At the r2SCAN+rVV10 level, K$_2$MnTe$_2$ (Ibam) (for T = 300 K) shows a frequency below which heat is carried in 100 nm grains (50%) of 31 cm-1 and a frequency below which heat is carried in 100 nm grains (90%) of 88 cm-1.

At the r2SCAN+rVV10 level, RbTl4I5 (Immm) shows a nearest neighbours (Tl–I) of 3.47 Å and a nearest neighbours (Rb–I) of 3.51 Å.

According to r2SCAN + SOC, Sb$_2$Se$_3$ (R-3c) (remark: The undoped crystal's own electrons and holes change the coefficient by 10 μV/K or more up to 10¹⁸ per cm³ at 300 K, up to 10¹⁹ at 600 K and up to 10²⁰ at 900 K, and the second set's often at heavier doping and lower temperature too. Those values, of which some even have their sign reversed, hang on the gap, and on giving electrons and holes the same relaxation time. r2SCAN usually makes a gap too narrow. HSE06 gives these bands a gap of 0.30 eV) has a undoped Seebeck coefficient (300 K) of -45 μV/K, a undoped Seebeck coefficient (600 K) of -39 μV/K and a undoped Seebeck coefficient (900 K) of -35 μV/K.

At the r²SCAN level, TiNiPt$_2$ (I4/mmm) shows a volume of 14.0 Å³/atom.

At the PBEsol level, PdAg (Fddd) shows a density of states within about 0.4 eV of the Fermi level of 0.600 states/eV per atom.

According to r2SCAN+U, K$_4$U$_3$PuO$_{12}$ (Im-3m) has a nearest neighbours (Pu–O) of 2.14 Å, a nearest neighbours (U–O) of 2.15 Å and a nearest neighbours (K–O) of 3.04 Å.

According to r²SCAN, Na$_3$Cd$_3$ReO$_8$ (R-3m) has an energy of formation of -1.61 eV/atom.

According to r²SCAN, TaNbNi (Ima2) has a quadrupole coupling size (Nb) of 31.9 MHz, a highest NQR line (Nb) of 5.14 MHz, a field gradient Vzz (Ni) of 2.59 ×10²¹ V/m², a field gradient's asymmetry (Ni) of 0.02, a quadrupole coupling size (Ni) of 10.1 MHz and a highest NQR line (Ni) of 5.07 MHz.

At the r²SCAN level, RhIr7 (Fm-3m) (remark: metallic, and in good metals electrons carry most of the heat) shows an electronic thermal conductivity by Wiedemann Franz at 300 K of 130 W/(m K), a bulk over shear modulus of 1.60, a longitudinal sound speed of 5.62 km/s, a transverse sound speed of 3.28 km/s, a mean sound speed of 3.64 km/s, a Debye temperature of 448 K and a minimum lattice thermal conductivity of 1.2 W/(m K).

According to optPBE-vdW, the neutral point defect Mg$_{Sc}$ (13-fold site) in Mg$_3$Sc$_4$Cu (P4/mmm) (supercell of 32 atoms) has a density of states within about 0.4 eV of the Fermi level of 1.035 states/eV per atom.

At the r²SCAN level, ZrTi2Pd3 (P4/mmm) shows a permittivity at 633 nm (ε1) of -8.5 and a permittivity at 633 nm (ε2) of 14.

At the r2SCAN+U level, Li4HfVO6 (C2) shows a sizes of spin moments (with spin-orbit coupling, V) of 0.78 μB.